## winstanleyite (O8Te3Ti), gap: G0W0
the Bethe-Salpeter equation (on r2SCAN's bands) results
binding energy of the lowest singlet exciton by the Bethe-Salpeter equation: 0.526 eV
height of the first bright exciton above the lowest singlet: 0.000 meV
separation of the lowest singlet from the first that isn't dark: 0.000 meV
total oscillator strength of the first bright exciton: 0.40 per nm³
best-polarised oscillator strength of the first bright exciton: 0.4 per nm³
height of the lowest singlet exciton above the lowest triplet: 56.3 meV

## Tl4CdNb2O8 (space group C2/m)
the Bethe-Salpeter equation (on r2SCAN's bands) results
binding energy of the lowest singlet exciton by the Bethe-Salpeter equation: 0.405 eV
separation of the lowest singlet from the first that isn't dark: 0.000 meV